We ran r2SCAN+rVV10 on C24H16CuF6O4 [P-1] and found that its per-atom electron population of the occupied Cu(3d) states is 9.2, its VBM-referenced center of mass of the occupied Cu 3d partial DOS is -2.36 eV, its per-atom electron population of the occupied H(1s) states is 0.7, its VBM-referenced center of mass of the occupied H 1s partial DOS is -5.66 eV, its per-atom electron population of the occupied C(2p) states is 2.6 and its VBM-referenced center of mass of the occupied C 2p partial DOS is -5.32 eV.
We ran r2SCAN on Zr3TiS8 [R-3m] (at 3 GPa) and found that its calculated Eg^dir is 0.445 eV.